Computed values

Formula & Space group & System & Theory & Remark & Magnetic moment [μB per atom] \\
\hline
NdZr3Ta2 & Cmcm & - & r²SCAN & 4f moments left out & 0.00 \\
cubic F$_{2}$Sr & Fm$\bar{3}$m, No. 225 & - & r²SCAN & - & 0.00 \\
monoclinic InN$_{5}$Si$_{3}$ & Cc, No. 9 & - & r²SCAN & - & 0.00 \\
hedenbergite (CaFeO$_{6}$Si$_{2}$) & - & - & BLYP & in its own antiferromagnetic order & 0.00 \\
monoclinic zinc tin sulfide (Zn$_{9}$SnS$_{10}$) & C2, No. 5 & - & r²SCAN & - & 0.00 \\
monoclinic magnesium cobalt chloride (MgCo$_{2}$Cl$_{6}$) & C2/m, No. 12 & - & r2SCAN+U+rVV10 & - & 0.00 \\
hexagonal yttrium copper oxide (Y$_{3}$CuO$_{5}$) & P6$_{3}$/mmc, No. 194 & - & r²SCAN & - & 0.00 \\
hexagonal titanium cobalt boride (TiCo$_{3}$B$_{2}$) & P6/mmm, No. 191 & - & r²SCAN & - & 0.00 \\
orthorhombic tungsten molybdenum selenide (WMoSe$_{4}$) & Pmma, No. 51 & - & r2SCAN+rVV10 & - & 0.00 \\
monoclinic AgAs$_{5}$Si$_{3}$ & P2$_{1}$/c, No. 14 & - & r2SCAN+rVV10 & - & 0.00 \\
monoclinic yttrium gold oxide (YAu$_{2}$O$_{4}$) & C2/c, No. 15 & - & r²SCAN & - & 0.00 \\
hexagonal NaPuCO₅ & P6₃/mmc, #194 & - & mBEEF & - & 0.38 \\
triclinic Cd$_{2}$Mn$_{2}$SSe$_{3}$ & P1, No. 1 & uniaxially strained by +1.2% along [001] & TPSS & - & 0.00 \\
tetragonal intermetallic NiAu$_{2}$In & P4/mmm, No. 123 & at the lattice parameters of PdAu$_{2}$In & MS0 & - & 0.10 \\
Tl2MnCl2Br4 & I4/mmm & (101) surface, 5.7 Å film & GGA-PBEsol & - & 0.33 \\
monoclinic La$_{4}$MoSbSe$_{2}$ & P2/m, No. 10 & - & HSE06 & - & 0.14 \\
monoclinic cesium rubidium rhodium oxide (Cs$_{2}$Rb$_{2}$RhO$_{4}$) & Cm, No. 8 & - & HSE06 & - & 0.33 \\
Sr3GeO & R-3 & - & r2SCAN+rVV10 & the magnetic order is undecided & 0.00 \\
tetragonal intermetallic SrNi$_{9}$Zn$_{4}$ & I4/mcm, No. 140 & - & r²SCAN & - & 0.14 \\
Hf2VTe6 & C2/m & - & rVV10 & - & 0.18 \\
orthorhombic platinum silicide (Pt$_{9}$Si) & Cmcm, No. 63 & - & r²SCAN & the magnetic order is undecided & 0.11 \\
CrAsS3 & C2/m & - & r2SCAN+rVV10 & - & 0.60 \\
hexagonal intermetallic Zr$_{2}$Co$_{3}$Al & P6$_{3}$/mmc, No. 194 & (10$\bar{1}$0) slab, slab thickness = 4.4 Å & HSE06 & - & 0.98 \\
Y5N & R-3m & - & r²SCAN & - & 0.10 \\